We ran DFT (r2SCAN) on LiSr3TcO6 [R-3c] and found that its electron DOS mass mde is 14 mₑ, its effective density of states at the conduction band edge at room temperature is 1.4e+21 cm^-3, its splitting between the lowest CB and the next like-spin CB is 0.00 eV, its hole effective mass mp* is 5.2 mₑ, its hole DOS effective mass is 6.6 mₑ and its effective density of states for holes at room temperature is 4.3e+20 cm^-3.

We ran DFT (r2SCAN) on rhombohedral Na9ScMo6O24 (sodium scandium molybdenum oxide) [R-3] and found that its electron DOS mass mde is 16 mₑ, its effective density of states at the conduction band edge at room temperature is 1.6e+21 cm^-3, its energy difference between the first and second conduction bands is 0.00 eV, its hole effective mass mp* is 26 mₑ, its hole DOS effective mass is 16 mₑ and its effective density of states for holes at room temperature is 1.6e+21 cm^-3.

When monoclinic RaEu2F8 (radium europium fluoride) [C2/m] is calculated with DFT (r2SCAN), the electron DOS mass mde is 35 mₑ, the effective density of states at the conduction band edge at room temperature is 5.2e+21 cm^-3, the splitting between the lowest CB and the next like-spin CB is 3.73 eV, the hole DOS effective mass is 35 mₑ, the effective density of states for holes at room temperature is 5.2e+21 cm^-3 and the splitting between the top valence band and the next same-spin band is 0.00 eV.

We ran DFT (r2SCAN) on rhombohedral Li7TaO6 (lithium tantalum oxide) [R3] and found that its electron DOS mass mde is 11 mₑ, its effective density of states at the conduction band edge at room temperature is 9.2e+20 cm^-3, its energy difference between the first and second conduction bands is 0.04 eV, its hole effective mass mp* is 2.1 mₑ, its hole DOS effective mass is 2.7 mₑ and its effective density of states for holes at room temperature is 1.1e+20 cm^-3.

When monoclinic KTl2PaBr8 (potassium thallium protactinium bromide) [P2/m] is calculated with r2SCAN+rVV10, the electron DOS mass mde is 26 mₑ, the effective density of states at the conduction band edge at room temperature is 3.3e+21 cm^-3, the energy difference between the first and second conduction bands is 0.20 eV, the hole effective mass mp* is 2.6 mₑ, the hole DOS effective mass is 2.6 mₑ and the effective density of states for holes at room temperature is 1e+20 cm^-3.

When orthorhombic Ba3SiAs4 [Pnma] is calculated with r2SCAN+rVV10, the electron DOS mass mde is 3.1 mₑ, the effective density of states at the conduction band edge at room temperature is 1.3e+20 cm^-3, the energy difference between the first and second conduction bands is 0.00 eV, the hole effective mass mp* is 1.6 mₑ, the hole DOS effective mass is 3.6 mₑ and the effective density of states for holes at room temperature is 1.7e+20 cm^-3.

We ran r2SCAN+rVV10 on triclinic K2BrCl8 [P-1] and found that its electron DOS mass mde is 5.5 mₑ, its effective density of states at the conduction band edge at room temperature is 3.2e+20 cm^-3, its splitting between the lowest CB and the next like-spin CB is 2.03 eV, its hole effective mass mp* is 4.3 mₑ, its hole DOS effective mass is 5.6 mₑ and its effective density of states for holes at room temperature is 3.3e+20 cm^-3.

We ran DFT (r2SCAN) on rhombohedral Sr2PdPuO6 (strontium palladium plutonium oxide) [R-3] and found that its electron DOS mass mde is 2.7 mₑ, its effective density of states at the conduction band edge at room temperature is 1.1e+20 cm^-3, its splitting between the lowest CB and the next like-spin CB is 0.00 eV, its ΔE from CBM to opposite-spin CBM is 0.38 eV, its hole effective mass mp* is 0.69 mₑ and its hole DOS effective mass is 0.97 mₑ.

We ran r2SCAN+rVV10 on tetragonal Cs2GeBr5F [I4mm] and found that its electron DOS mass mde is 0.46 mₑ, its effective density of states at the conduction band edge at room temperature is 7.8e+18 cm^-3, its energy difference between the first and second conduction bands is 3.78 eV, its hole effective mass mp* is 1.4 mₑ, its hole DOS effective mass is 2.8 mₑ and its effective density of states for holes at room temperature is 1.2e+20 cm^-3.

When cubic Cd3ZnTe4 (cadmium zinc telluride) [P-43m] is calculated with r2SCAN+rVV10, the electron DOS mass mde is 0.10 mₑ, the effective density of states at the conduction band edge at room temperature is 7.9e+17 cm^-3, the energy difference between the first and second conduction bands is 1.37 eV, the hole effective mass mp* is 0.60 mₑ, the hole DOS effective mass is 1.8 mₑ and the effective density of states for holes at room temperature is 6.1e+19 cm^-3.

We ran r2SCAN+rVV10 on C11H12Cl2 [P-1] and found that its electron DOS mass mde is 9.2 mₑ, its effective density of states at the conduction band edge at room temperature is 7e+20 cm^-3, its energy difference between the first and second conduction bands is 0.11 eV, its hole effective mass mp* is 7.7 mₑ, its hole DOS effective mass is 8.6 mₑ and its effective density of states for holes at room temperature is 6.3e+20 cm^-3.

When monoclinic VMgSi2O6 [C2/c] is calculated with r2SCAN+U, the electron DOS mass mde is 0.46 mₑ, the effective density of states at the conduction band edge at room temperature is 7.8e+18 cm^-3, the splitting between the lowest CB and the next like-spin CB is 1.60 eV, the hole DOS effective mass is 26 mₑ, the effective density of states for holes at room temperature is 3.3e+21 cm^-3 and the splitting between the top valence band and the next same-spin band is 0.01 eV.

When rhombohedral La2Th5O13 (lanthanum thorium oxide) [R3m] is calculated with DFT (r2SCAN), the electron DOS mass mde is 1.1 mₑ, the effective density of states at the conduction band edge at room temperature is 2.8e+19 cm^-3, the energy difference between the first and second conduction bands is 1.92 eV, the hole effective mass mp* is 4.0 mₑ, the hole DOS effective mass is 8.1 mₑ and the effective density of states for holes at room temperature is 5.7e+20 cm^-3.

When tetragonal Li2RbSeCl [I4mm] is calculated with r2SCAN+rVV10, the electron DOS mass mde is 0.41 mₑ, the effective density of states at the conduction band edge at room temperature is 6.6e+18 cm^-3, the energy difference between the first and second conduction bands is 1.46 eV, the hole effective mass mp* is 1.8 mₑ, the hole DOS effective mass is 8.7 mₑ and the effective density of states for holes at room temperature is 6.4e+20 cm^-3.

When monoclinic C6H14Cl2N8Sn [P21/c] is calculated with r2SCAN+rVV10, the electron DOS mass mde is 8.8 mₑ, the effective density of states at the conduction band edge at room temperature is 6.6e+20 cm^-3, the energy difference between the first and second conduction bands is 0.00 eV, the hole effective mass mp* is 6.4 mₑ, the hole DOS effective mass is 12 mₑ and the effective density of states for holes at room temperature is 1e+21 cm^-3.

We ran r2SCAN+rVV10 on Rb4AuH3 [Pmmm] and found that its electron DOS mass mde is 0.48 mₑ, its effective density of states at the conduction band edge at room temperature is 8.5e+18 cm^-3, its energy difference between the first and second conduction bands is 0.54 eV, its hole effective mass mp* is 1.3 mₑ, its hole DOS effective mass is 1.5 mₑ and its effective density of states for holes at room temperature is 4.6e+19 cm^-3.

When triclinic C13H8Br2ClN3O2 [P-1] is calculated with r2SCAN+rVV10, the electron DOS mass mde is 4.7 mₑ, the effective density of states at the conduction band edge at room temperature is 2.6e+20 cm^-3, the energy difference between the first and second conduction bands is 0.01 eV, the hole effective mass mp* is 5.8 mₑ, the hole DOS effective mass is 5.3 mₑ and the effective density of states for holes at room temperature is 3e+20 cm^-3.

We ran DFT (r2SCAN) on tetragonal Rb2SrOs2O7 (rubidium strontium osmium oxide) [I4/mmm] and found that its electron DOS mass mde is 4.3 mₑ, its effective density of states at the conduction band edge at room temperature is 2.2e+20 cm^-3, its splitting between the lowest CB and the next like-spin CB is 0.00 eV, its hole effective mass mp* is 3.2 mₑ, its hole DOS effective mass is 7.0 mₑ and its effective density of states for holes at room temperature is 4.7e+20 cm^-3.

When tetragonal Mg(H2PO2)2·6H2O [P42/nmc] is calculated with r2SCAN+rVV10, the electron DOS mass mde is 2.1 mₑ, the effective density of states at the conduction band edge at room temperature is 7.4e+19 cm^-3, the energy difference between the first and second conduction bands is 0.00 eV, the hole effective mass mp* is 6.2 mₑ, the hole DOS effective mass is 7.2 mₑ and the effective density of states for holes at room temperature is 4.8e+20 cm^-3.

We ran DFT (r2SCAN) on Ac2HgF8 [C2/m] and found that its electron DOS mass mde is 0.85 mₑ, its effective density of states at the conduction band edge at room temperature is 2e+19 cm^-3, its energy difference between the first and second conduction bands is 4.61 eV, its hole effective mass mp* is 13 mₑ, its hole DOS effective mass is 16 mₑ and its effective density of states for holes at room temperature is 1.6e+21 cm^-3.

We ran r2SCAN+U on tetragonal K6Co2O5 (potassium cobalt oxide) [P42/mnm] and found that its electron DOS mass mde is 0.62 mₑ, its effective density of states at the conduction band edge at room temperature is 1.2e+19 cm^-3, its splitting between the lowest CB and the next like-spin CB is 0.64 eV, its hole DOS effective mass is 30 mₑ, its effective density of states for holes at room temperature is 4.1e+21 cm^-3 and its splitting between the top valence band and the next same-spin band is 0.00 eV.

When triclinic C14H28N2O12Zn [P-1] is calculated with r2SCAN+rVV10, the electron DOS mass mde is 9.7 mₑ, the effective density of states at the conduction band edge at room temperature is 7.6e+20 cm^-3, the energy difference between the first and second conduction bands is 1.15 eV, the hole effective mass mp* is 5.7 mₑ, the hole DOS effective mass is 8.6 mₑ and the effective density of states for holes at room temperature is 6.3e+20 cm^-3.

When tetragonal SrIn2Se4 (strontium indium selenide) [I422] is calculated with r2SCAN+rVV10, the electron DOS mass mde is 0.49 mₑ, the effective density of states at the conduction band edge at room temperature is 8.5e+18 cm^-3, the energy difference between the first and second conduction bands is 1.39 eV, the hole effective mass mp* is 0.86 mₑ, the hole DOS effective mass is 2.4 mₑ and the effective density of states for holes at room temperature is 9.1e+19 cm^-3.

We ran DFT (r2SCAN) on monoclinic Sr2BiAlO6 (strontium bismuth aluminum oxide) [P21/c] and found that its electron DOS mass mde is 0.51 mₑ, its effective density of states at the conduction band edge at room temperature is 9.1e+18 cm^-3, its energy difference between the first and second conduction bands is 1.54 eV, its hole effective mass mp* is 1.8 mₑ, its hole DOS effective mass is 4.9 mₑ and its effective density of states for holes at room temperature is 2.7e+20 cm^-3.

We ran r2SCAN+rVV10 on orthorhombic CsLaHgTe3 (cesium lanthanum mercury telluride) [Cmcm] and found that its electron DOS mass mde is 0.29 mₑ, its effective density of states at the conduction band edge at room temperature is 4e+18 cm^-3, its energy difference between the first and second conduction bands is 0.64 eV, its hole effective mass mp* is 0.60 mₑ, its hole DOS effective mass is 0.85 mₑ and its effective density of states for holes at room temperature is 2e+19 cm^-3.

When tetragonal Ba4As2O [I4mm] is calculated with r2SCAN+rVV10, the electron DOS mass mde is 0.33 mₑ, the effective density of states at the conduction band edge at room temperature is 4.8e+18 cm^-3, the energy difference between the first and second conduction bands is 0.44 eV, the hole effective mass mp* is 0.43 mₑ, the hole DOS effective mass is 0.91 mₑ and the effective density of states for holes at room temperature is 2.2e+19 cm^-3.

When monoclinic RbNa3Ga4Se6 (rubidium sodium gallium selenide) [C2/m] is calculated with r2SCAN+rVV10, the electron DOS mass mde is 0.24 mₑ, the effective density of states at the conduction band edge at room temperature is 2.9e+18 cm^-3, the energy difference between the first and second conduction bands is 1.36 eV, the hole effective mass mp* is 0.74 mₑ, the hole DOS effective mass is 1.5 mₑ and the effective density of states for holes at room temperature is 4.5e+19 cm^-3.

We ran r2SCAN+rVV10 on trigonal TlSrPuCl6 (thallium strontium plutonium chloride) [P-31c] and found that its electron DOS mass mde is 17 mₑ, its effective density of states at the conduction band edge at room temperature is 1.7e+21 cm^-3, its splitting between the lowest CB and the next like-spin CB is 0.00 eV, its ΔE from CBM to opposite-spin CBM is 1.63 eV, its hole DOS effective mass is 24 mₑ and its effective density of states for holes at room temperature is 2.9e+21 cm^-3.

When triclinic AuPaCl6 (gold protactinium chloride) [P-1] is calculated with r2SCAN+rVV10, the electron DOS mass mde is 25 mₑ, the effective density of states at the conduction band edge at room temperature is 3.2e+21 cm^-3, the energy difference between the first and second conduction bands is 0.20 eV, the hole effective mass mp* is 3.5 mₑ, the hole DOS effective mass is 6.3 mₑ and the effective density of states for holes at room temperature is 3.9e+20 cm^-3.

When triclinic C12H9BrN2O [P-1] is calculated with r2SCAN+rVV10, the electron DOS mass mde is 4.0 mₑ, the effective density of states at the conduction band edge at room temperature is 2e+20 cm^-3, the energy difference between the first and second conduction bands is 0.08 eV, the hole effective mass mp* is 3.2 mₑ, the hole DOS effective mass is 6.1 mₑ and the effective density of states for holes at room temperature is 3.8e+20 cm^-3.

We ran DFT (r2SCAN) on tetragonal CuTiF6 (copper(II) hexafluorotitanate) [I4/mmm] and found that its electron DOS mass mde is 2.8 mₑ, its effective density of states at the conduction band edge at room temperature is 1.2e+20 cm^-3, its splitting between the lowest CB and the next like-spin CB is 1.82 eV, its ΔE from CBM to opposite-spin CBM is 1.90 eV, its hole effective mass mp* is 2.5 mₑ and its hole DOS effective mass is 5.4 mₑ.

We ran DFT (r2SCAN) on orthorhombic Lu2Cu2O5 (lutetium copper oxide) [Pna21] and found that its electron DOS mass mde is 12 mₑ, its effective density of states at the conduction band edge at room temperature is 1.1e+21 cm^-3, its splitting between the lowest CB and the next like-spin CB is 0.00 eV, its hole effective mass mp* is 14 mₑ, its hole DOS effective mass is 13 mₑ and its effective density of states for holes at room temperature is 1.2e+21 cm^-3.